Calculated properties

* CoPtPdRu (Pmmm): PET-OMat-S (machine-learned potential) unit-cell volume (Z = 1) 56.09 Å³
* Zr2AgAuZn4 (Amm2): hybrid DFT (HSE06) unit cell volume (16 atoms) 276.2 Å³
* PdFe5B2 (Immm): MACE-MPA-0 (machine-learned potential) cell volume 172.1 Å³, number of formula units Z 2
* 1T-titanium diselenide: PBE+D3(BJ) unit cell volume 61.51 Å³, number of formula units Z 1
* Ba2Ca3O5 (C2/m): DFT (r2SCAN) volume of the unit cell 663.6 Å³, number of atoms in the cell 40, volume per atom 16.59 Å³
* ReSSe (R3m): optB88-vdW cell volume V (hexagonal axes, Z = 3) 173.8 Å³
* Ti4InGeN2 (P-6m2): PET-OMat-S (machine-learned potential) unit cell volume 110.0 Å³, number of formula units Z 1
* Ag2BeF4 (P-42m): DFT (r2SCAN) unit cell volume 117.7 Å³, number of atoms in the cell 7
* MgSn2ZnO4 (P4/mmm): MACE-MPA-0 (machine-learned potential) unit cell volume 112.0 Å³, number of formula units Z 1
* MoVC2 (R-3m): DFT (r2SCAN) cell volume V (hexagonal axes, 12 atoms) 116.1 Å³
* Pb4Te3Se (Pm-3m): MACE-MPA-0 (machine-learned potential) volume of the unit cell 274.1 Å³, number of formula units Z 1
* gallium telluride (R-3m): HSE06+D3(BJ) unit cell volume (hexagonal axes, 12 atoms) 346.2 Å³
* Ni3In3Sn2 (Pmm2): optB88-vdW unit cell volume 166.2 Å³, number of formula units Z 1
* KAsBrF3 (P-1): DFT (r2SCAN) unit cell volume (Z = 2) 243.2 Å³
* B2ClBr5 (Pm): PET-OMat-S+D3(BJ) (machine-learned potential) unit-cell volume (8 atoms) 245.0 Å³
* α-nickel molybdate: r²SCAN+U conventional cell volume 590.4 Å³, number of atoms in the cell 48
* SrAg8Ga4 (I4/mmm): DFT (r2SCAN) unit cell volume 497.1 Å³, number of formula units Z 2
* Mg3Zn5O8 (P3m1): SevenNet-0 (machine-learned potential) cell volume V 197.4 Å³, number of formula units Z 1
* GaTi7N8 (Fm-3m): DFT (r2SCAN) volume of the conventional unit cell 608.0 Å³, number of atoms in the cell 64
* BaAuGa2Ge (I4mm): DFT (r2SCAN) cell volume V (Z = 2) 226.8 Å³
* La2NS (P63/mmc): r²SCAN+rVV10 cell volume V (Z = 2) 174.6 Å³
* InGa3N4 (P3m1): DFT (PBEsol) volume of the unit cell 98.81 Å³, number of formula units Z 1, volume per atom 12.35 Å³
* HfSn3O8 (Pmmm): PET-OMAD-S (machine-learned potential) volume of the conventional unit cell 146.9 Å³, number of atoms in the cell 12, volume per atom 12.24 Å³
* ZrICl (R3m): HSE06+D3 volume of the conventional unit cell (hexagonal axes, 9 atoms) 219.0 Å³